Computed values

compound & symmetry & functional & adsorption energy of CH3 by RPBE [eV] & adsorption energy of C by RPBE [eV] & adsorption energy of C less that of CH3 by RPBE [eV] \\
\hline
(10$\bar{1}$0)-oriented B2 Pt6 Th1 surface & P6/mmm & RPBE & 0.32 & 2.81 & 2.48 \\
(0001)-oriented In1 Pt2 Sn2 surface & P6$_{3}$mc & RPBE & 0.69 & 4.49 & 3.80 \\